Calculated properties

crystal  space group  system  functional  result
Li$_{2}$BaGeTeSe$_{3}$  Cm, #8  -  r2SCAN+rVV10  quadrupole coupling size (Ba) 13.0 MHz; highest NQR line (Ba) 6.74 MHz; field gradient Vzz (Ge) -0.69 ×10²¹ V/m²; field gradient's asymmetry (Ge) 0.29; quadrupole coupling size (Ge) 3.29 MHz; highest NQR line (Ge) 0.544 MHz
C$_{19}$H$_{15}$NOS$_{2}$  P2$_{1}$, #4  -  HSE06 hybrid DFT  calculated band gap 4.05 eV
K$_{2}$Ag$_{2}$HfTe$_{4}$  C222, #21  -  r2SCAN+rVV10  volume 33.0 Å³/atom
W$_{4}$NiGaC$_{2}$  P$\bar{6}$m2, #187  -  MS1  volume 12.8 Å³/atom
Pt$_{2}$CoAl$_{2}$  I4/mmm, #139  -  HSE06 hybrid DFT  calculated band gap 0.00 eV
CeRh$_{2}$Ge$_{2}$  I4/mmm, #139  (100) facet, 6.2 Å thick layer  HISS  net moment 0.25 μB/atom
NiBr$_{2}$(0001) grown on Cu$_{2}$MgSiS$_{4}$(010)  -  -  r2SCAN+rVV10  work of separation 0.249 J/m²; shortest distance across 3.56 Å; interface dipole -0.120 eV
Y$_{2}$Ga  Pmmn, #59  -  r2SCAN meta-GGA  magnetisation 0.14 T; spin polarisation at Fermi level 59 %